Computed values

Calculations on ZrMnZn₃Cu (space group R3m) with HSEsol (remark: another spin order may be lower) yield a net magnetic moment of 2.07 μB per formula unit.

With DFT (r2SCAN), we obtain for MgSb2O6 (space group P42/mnm) a net magnetic moment of 0.00 μB per formula unit.

Calculations on AgMnO2 (space group C2/m) with DFT (r2SCAN) (remark: not the ground state) yield a net magnetic moment of 4.0 μB per formula unit.

Calculations on Rh₄GaGe₃ (space group R3) with DFT (r2SCAN) yield a net magnetic moment of 0.00 μB per formula unit.